Computed values

Crystal	Space group	Method	Remark	Result
BaPt2In2	I4/mmm	optPBE-vdW	-	cell volume 251.7 Å³; number of atoms in the cell 10; volume per atom 25.17 Å³
ordered InTe₀.₅Se₀.₅	Cm	PET-MAD-S 1.6+D3(BJ) (machine-learned potential)	-	cell volume (24 atoms) 778.6 Å³
calcium manganese indium oxide CaMnInO₄	C2	r2SCAN meta-GGA	-	cell volume 330.1 Å³; number of atoms in the cell 28; volume per atom 11.79 Å³
intermetallic YAu₃	Pmmn	r2SCAN meta-GGA	-	cell volume 158.7 Å³; number of formula units Z 2
Li2FeCoO4	C2/m	DFT (PBEsol)	-	cell volume (16 atoms) 127.0 Å³; volume per atom 7.939 Å³
SrZrO₃ (SZO)	Pnma	revTPSS	-	cell volume 279.2 Å³; number of formula units Z 4
zirconium niobium nitride Zr₅NbN₆	P6̄m2	r²SCAN+SOC	-	cell volume 141.5 Å³; number of atoms in the cell 12
intermetallic Ta₂TiBi	Cmcm	r2SCAN meta-GGA	-	cell volume 318.1 Å³; number of atoms in the cell 16
ordered Sr₀.₅Ca₂.₅Sn₅	Amm2	HISS	-	cell volume 933.1 Å³; number of atoms in the cell 32; volume per atom 29.16 Å³
barium gold silver germanide BaAuAgGe₂	I4̄m2	TM	-	cell volume 219.9 Å³; number of formula units Z 2; volume per atom 21.99 Å³
cadmium magnesium sulfide Cd₃Mg₂S₅	I4̄m2	DFT (PBEsol)	-	cell volume 476.1 Å³; number of formula units Z 2
AgInAl2O4	P-6m2	MACE-MPA-0 (machine-learned potential)	-	cell volume 96.11 Å³; number of atoms in the cell 8
titanium germanide Ti₆Ge₅	Ibam	r2SCAN meta-GGA	-	cell volume (44 atoms) 697.8 Å³
yttrium gold germanide YAuGe	P6₃mc	DFT (PBEsol)	-	cell volume (Z = 2) 121.7 Å³; volume per atom 20.28 Å³
MnCd3O4	P4/mmm	revPBE	-	cell volume 107.4 Å³; number of formula units Z 1
YPt2Zn	P4/mmm	DFT-LDA	-	cell volume (4 atoms) 66.24 Å³; volume per atom 16.56 Å³
antifluorite distrontium silicide	-	r2SCAN meta-GGA	-	cell volume 444.3 Å³; number of atoms in the cell 12
intermetallic VRhZn	P4/nmm	vdW-DF3-opt2	-	cell volume (6 atoms) 80.43 Å³
Ag2AlBO4	I-4	HSEsol	-	cell volume 169.4 Å³; number of formula units Z 2; volume per atom 10.59 Å³
ClNaO₂	Cmcm	SevenNet-l3i5 (machine-learned potential)	doubtful: it relaxed to a cell whose proportions differ from the given one's by over 8%	cell volume 295.8 Å³; number of atoms in the cell 16; volume per atom 18.49 Å³
ordered AgBiSe₀.₅S₁.₅	Imm2	HSE06 hybrid DFT	-	cell volume 381.6 Å³; number of atoms in the cell 16
F₂NaO₂V	I4₁md	r²SCAN+rVV10	-	cell volume 268.3 Å³; number of formula units Z 4
half-Heusler IrSnTa	-	r²SCAN+rVV10	-	cell volume 235.6 Å³; number of atoms in the cell 12
InGaSe2	Pmm2	HSE06+D3	-	cell volume 443.2 Å³; number of formula units Z 4; volume per atom 27.70 Å³